First-principles data

r2SCAN run on KCu32Ag6 (P-3m1) finished: total spin moment = 0.00 μB/formula unit
PBE run on TlLu2SCl5 (P-1) finished: net moment = 0.00 μB/formula unit
r2SCAN run on LiAl2O4H (R-3m) finished: magnetic moment per formula unit = 0.00 μB
revTPSS run on TaReB (Pmma) finished: magnetic moment per formula unit = 0.00 μB
r2SCAN run on Ti7Si3N9 (P3m1) finished: total spin moment = 0.00 μB per formula unit
PBEsol run on Sc2NiAlO6 (R3) (remark: another spin order may be lower) finished: magnetic moment per formula unit = 1.0 μB
revTPSS run on Nb2WMo (Immm) finished: net magnetic moment per f.u. = 0.00 μ_B
PBEsol run on cerium oxytelluride (Ce2O2Te) (P-3m1) (remark: another spin order may be lower) finished: total spin moment per formula unit = 1.99 μB
PW91 run on RbScCuN2 (P-4m2) finished: magnetic moment = 0.00 μB/formula unit
WC run on Fe3NiAsP (Pmn2_1) (remark: another spin order may be lower) finished: magnetic moment = 3.88 μB per formula unit
r2SCAN+rVV10 run on Mg3Se2S (P-3m1) finished: total magnetic moment = 0.00 μB per formula unit
r2SCAN run on Ba2FeIr3O12 (R-3m) finished: net moment per formula unit = 1.02 μB
r2SCAN+rVV10 run on SrIr (R-3m) finished: total spin moment = 0.00 μB/formula unit
vdW-DF-cx run on Co3Ga (Fm-3m) finished: net magnetic moment = 3.96 μB per formula unit
r2SCAN+rVV10 run on Zn2InOF5 (Pmn2_1) finished: magnetic moment per formula unit = 0.00 μB
r2SCAN run on praseodymium trihydride (PrH3) (Pnnm) (remark: 4f moments left out) finished: net moment = 0.00 μB/formula unit
PBEsol+SOC run on Fe3Co2 (P-3m1) (remark: another spin order may be lower) finished: total spin moment per formula unit = 11.32 μB
revTPSS run on H4FeO2Cl2 (C2/m) (remark: other calculations of this phase find no net moment) finished: net moment per formula unit = 4.00 μB
r2SCAN run on Sc2VC2 (P-3m1) finished: total spin moment = 0.00 μB/formula unit
r2SCAN+U run on ZnMo2O4 (Fd-3m) finished: total spin moment = 0.00 μB/formula unit
r2SCAN run on HfNbO4 (I4_1md) finished: magnetic moment = 0.00 μB/formula unit
PBEsol run on CdMn2SnO6 (R3) finished: total magnetic moment = 8.00 μB per formula unit
r2SCAN run on Ti3TaN2 (Cmcm) finished: magnetic moment per formula unit = 0.00 μB
HSE06 run on CsNaLu2O4 (R-3m) finished: magnetic moment per formula unit = 0.00 μB
r2SCAN+U run on cobalt metagermanate (CoGeO3) (P-31c) finished: magnetic moment per formula unit = 0.00 μB
r2SCAN run on Mn3Co2Ge5 (P2_12_12_1) finished: total magnetic moment = 0.00 μB per formula unit
r2SCAN+rVV10 run on Ca3In2Cl8 (R-3m) finished: total spin moment per formula unit = 0.00 μB
r2SCAN+rVV10 run on magnesium gallium selenide (MgGa2Se4) (Pbam) finished: magnetic moment per formula unit = 0.00 μB
r2SCAN run on Ba2CaCu2MoO8 (P4/mmm) finished: net magnetic moment per f.u. = 0.00 μ_B
LDA run on FePt2Ni (P4/mmm) finished: total spin moment = 4.31 μB/formula unit
r2SCAN run on MnFeCo2 (Fm-3m) finished: magnetic moment = 9.09 μB per formula unit
r2SCAN run on Zr2N2Se (P-3m1) finished: magnetic moment = 0.00 μB/formula unit